Simulation summary

r2SCAN predicts that BaCa₄Rh (space group C2/c) has a Ca–Rh nearest-neighbor distance of 2.75 Å and a Ba–Ca nearest-neighbor distance of 4.04 Å.
r2SCAN predicts that AgInW₂O₈ (space group C2/c) (at 300 K) has a median vg (heat carriers, highest-κ direction) of 2.0 km s⁻¹ and a median phonon scattering time for heat-carrying modes in the direction of best heat conduction of 11 ps.
r2SCAN predicts that Au₄SnGe₂ (space group C2/m) has an E_form of 0.06 eV/atom.
r2SCAN with spin–orbit coupling predicts that n-type carriers in BaSrMgP₂ (space group Cmc2₁) has a Seebeck coefficient (1e+18 cm⁻³ doping, 300 K) of -402 μV/K, a Seebeck coefficient (1e+19 cm⁻³ doping, 300 K) of -212 μV/K, a Seebeck coefficient (1e+20 cm⁻³ doping, 300 K) of -70 μV/K and a Seebeck coefficient (1e+21 cm⁻³ doping, 300 K) of -33 μV/K.
r2SCAN predicts that Ti₄V₂Mo₅ (space group P1̄) has an electric field gradient (EFG) Vzz at vanadium nuclei of 1.45 ×10²¹ V/m², a quadrupole asymmetry parameter for vanadium of 0.83, a magnitude of e²qQ/h at the V site of 1.82 MHz and a max. NQR freq. (V) of 0.362 MHz.
HSE06 gives LiNiAlF₆ (space group P4₂nm) a calculated minimum direct band gap of 6.64 eV.
r2SCAN+rVV10 predicts that Na₆SrCl₈ (space group Fm3̄m) has a ΔE_hull of 44 meV/atom, a cohesive energy of 3.54 eV/atom and a ρ of 2.36 g/cc.
r2SCAN+DMFT at 600 K with U = 8 eV and a fixed double counting gives NiMo₃Te₃ (space group C2/m) (u: 8.0, double counting: fixed, bands: r2scan, kelvin: 600) a relative DMFT spectral weight of the magnetic ions at the poorer gap edge (taken as 0 for no gap or a gap set by a wide band) of 0.00 %.
r2SCAN gives Gd₂HfO₅ (space group C2/c) an E_form of -3.72 eV/atom.
r2SCAN+rVV10 predicts that Ag₂HfBr₆ (space group R3̄) has a ΔE_hull of 5 meV/atom, a cohesive energy of 3.50 eV/atom, a ρ of 5.79 g/cc and a formation energy per atom including spin-orbit coupling of -1.055 eV/atom.
r2SCAN+rVV10 gives CsHg₂AuBr₈ (space group P1̄) an electric field gradient (EFG) Vzz at cesium nuclei of -10.2 ×10²¹ V/m², a quadrupole asymmetry parameter for cesium of 0.87, a magnitude of e²qQ/h at the Cs site of 0.842 MHz and a max. NQR freq. (Cs) of 0.166 MHz.
r2SCAN gives La2Pt3Zn6 (space group P-62m) a R(450 nm) of 54 %, a R(550 nm) of 60 %, a R(633 nm) of 65 % and a R(650 nm) of 66 %.
PBEsol gives LiAuO2 (space group C2/m) a median photon energy of the optical transitions of 5.234 eV.
r2SCAN gives Ru7B3 (space group P63mc) (at 600 K) (remark: metallic, and in good metals electrons carry most of the heat; by r2SCAN, their part is 5.3 W/(m K) at 300 K; the lattice part leaves out scattering by electrons, so may be too high) a phonon thermal conductivity of 2.1 W m-1 K-1, a lattice thermal conductivity without isotope scattering of 2.1 W m-1 K-1, a phonon thermal conductivity κph in grains of size 100 nm of 1.8 W m-1 K-1, a phononic thermal diffusivity of 0.60 mm²/s, an isochoric heat capacity per unit volume of 3.49 MJ/(m³ K) and an anharmonic linewidth/frequency (heat-capacity-weighted, %) of 5.3.
r2SCAN with spin–orbit coupling gives CaTiSb (space group P4/nmm) an orbital magnetic moment of titanium with spins along [1 1̄ 0] of -0.012 Bohr magnetons.
perturbation theory (r2SCAN) gives CeOBr₂ (space group P6₃/mmc) an ion-clamped dielectric constant passed to AMSET of 7.0.